DFT results

## Rh5AuGa4 in P4/mmm
DFT (r2SCAN) results
modulus of rigidity (G): 80.2 GPa
Young's modulus E: 213 GPa
negative ratio of transverse to axial strain: 0.33
crystal density: 11.8 g/cm^3
bulk modulus −V(∂P/∂V): 204 GPa
universal anisotropy: 0.06

## intermetallic ZrCoPtZn in F-43m
DFT (r2SCAN) results
modulus of rigidity (G): 55.1 GPa
Young's modulus E: 149 GPa
negative ratio of transverse to axial strain: 0.35
crystal density: 11.1 g/cm^3
bulk modulus −V(∂P/∂V): 165 GPa
universal anisotropy: 0.96

## HfMnNi6 in Fm-3m
DFT (r2SCAN) results
modulus of rigidity (G): 91 GPa
Young's modulus E: 234 GPa

## Ta4GaSiC2 in P-6m2
DFT (r2SCAN) results
modulus of rigidity (G): 110 GPa
Young's modulus E: 283 GPa
negative ratio of transverse to axial strain: 0.29
crystal density: 12.6 g/cm^3
bulk modulus −V(∂P/∂V): 218 GPa
universal anisotropy: 1.2

## Bi3ScSe6 (bismuth scandium selenide) in P2_1/m
r²SCAN+rVV10 results
modulus of rigidity (G): 11 GPa
Young's modulus E: 29 GPa

## Ta5VC6 (tantalum vanadium carbide) in C2/m
DFT (r2SCAN) results
modulus of rigidity (G): 224 GPa
Young's modulus E: 544 GPa
negative ratio of transverse to axial strain: 0.21
crystal density: 13.1 g/cm^3
bulk modulus −V(∂P/∂V): 316 GPa
universal anisotropy: 0.15

## Sr2MgBiP (strontium magnesium bismuth phosphide) in Cmc2_1
r²SCAN+rVV10 results
modulus of rigidity (G): 25.7 GPa
Young's modulus E: 63.4 GPa
negative ratio of transverse to axial strain: 0.23
crystal density: 4.83 g/cm^3
bulk modulus −V(∂P/∂V): 38.9 GPa
universal anisotropy: 0.13

## BC9Li2 in Amm2
DFT (r2SCAN) results
modulus of rigidity (G): 118 GPa
Young's modulus E: 283 GPa

## BaCe2O4 (barium cerium oxide) in Pnma
r²SCAN+rVV10 results
modulus of rigidity (G): 46 GPa
Young's modulus E: 118 GPa

## intermetallic Ti3Ta3Pt2 in R32
DFT (r2SCAN) results
modulus of rigidity (G): 109 GPa
Young's modulus E: 279 GPa
negative ratio of transverse to axial strain: 0.28
crystal density: 13.6 g/cm^3
bulk modulus −V(∂P/∂V): 209 GPa
universal anisotropy: 0.26

## intermetallic Fe3Rh4Sn in Im-3m
DFT (r2SCAN) results
modulus of rigidity (G): 62 GPa
Young's modulus E: 169 GPa

## Ba2H3I in P-3m1
DFT (r2SCAN) results
modulus of rigidity (G): 17 GPa
Young's modulus E: 42 GPa

## intermetallic MgRh4Sn3 in I4/mmm
DFT (r2SCAN) results
modulus of rigidity (G): 51.9 GPa
Young's modulus E: 140 GPa
negative ratio of transverse to axial strain: 0.35
crystal density: 10.1 g/cm^3
bulk modulus −V(∂P/∂V): 159 GPa
universal anisotropy: 0.59

## WIr2Pt in Ama2
DFT (r2SCAN) results
modulus of rigidity (G): 149 GPa
Young's modulus E: 392 GPa
negative ratio of transverse to axial strain: 0.31
crystal density: 21.5 g/cm^3
bulk modulus −V(∂P/∂V): 352 GPa
universal anisotropy: 0.22

## Ba2TaVO6 (barium tantalum vanadium oxide) in I4/mmm
r²SCAN+U results
modulus of rigidity (G): 103 GPa
Young's modulus E: 257 GPa
negative ratio of transverse to axial strain: 0.24
crystal density: 7.52 g/cm^3
bulk modulus −V(∂P/∂V): 167 GPa
universal anisotropy: 0.05

## intermetallic La3CuAg in Cmcm
DFT (r2SCAN) results
modulus of rigidity (G): 19.3 GPa
Young's modulus E: 50.0 GPa
negative ratio of transverse to axial strain: 0.30
crystal density: 6.81 g/cm^3
bulk modulus −V(∂P/∂V): 40.8 GPa
universal anisotropy: 0.10